Q: What does r²SCAN give for Li3In2CoO6 (#12)?
A: The volume of the conventional unit cell (24 atoms) is 239.4 Å³.

Task: estimate the r²SCAN result for Cr2Ga3Si (#39).
Answer: volume of the conventional unit cell 2167 Å³, number of formula units Z 24 and volume per atom 15.05 Å³

Q: What does GGA-PBEsol give for Sc2AgGa2 (#127)?
A: The volume of the conventional unit cell (Z = 2) is 183.5 Å³.

Task: estimate the HSE result for TaHfMo2P4 (Amm2).
Answer: volume of the conventional unit cell 245.6 Å³ and number of formula units Z 2